Calculated properties

We ran r2SCAN on K$_{5}$InO$_{4}$ (P2/m, monoclinic) and found that its unit-cell volume (10 atoms) is 229.5 Å³. When LiAlO2 (Fd-3m) is calculated with r2SCAN, the unit cell volume is 505.6 Å³ and the number of formula units Z is 16. We ran SevenNet-0 (machine-learned potential) on ScAuO2 (R-3m) and found that its unit cell volume (hexagonal axes, Z = 3) is 171.1 Å³. When BaHgGe$_{2}$Se$_{6}$ (P1, triclinic) is calculated with r2SCAN+rVV10, the unit cell volume (Z = 1) is 276.1 Å³. When HfPdGe (F$\bar{4}$3m, cubic) is calculated with r2SCAN, the unit-cell volume (Z = 4) is 226.9 Å³. When TiV$_{3}$C$_{4}$ (Pmm2, orthorhombic) is calculated with PET-MAD-S 1.6 (machine-learned potential), the volume of the conventional unit cell (8 atoms) is 94.86 Å³. We ran r2SCAN on LaGdCu2O2Te2 (P4mm) and found that its unit cell volume is 157.8 Å³ and its number of atoms in the cell is 8. We ran PET-OMat-S (machine-learned potential) on Co$_{2}$Al$_{13}$Sn (Amm2, orthorhombic) and found that its unit cell volume is 514.6 Å³ and its number of formula units Z is 2.